Simulation summary

crystal & space group & functional & spectral width of the hyperbolic regime [eV] & average interband ε₂ between 800 and 2500 nm \\
\hline
Ca2Ni3Ge2 & #12 & DFT (r2SCAN) & 0.00 & 30 \\
YHfGe4 & #38 & DFT (r2SCAN) & 0.00 & 38 \\
Ti3Mn3GeSi2 & #189 & DFT (r2SCAN) & 0.00 & 29 \\
Pd5Pt4Si4 & #87 & DFT (r2SCAN) & 0.00 & 40 \\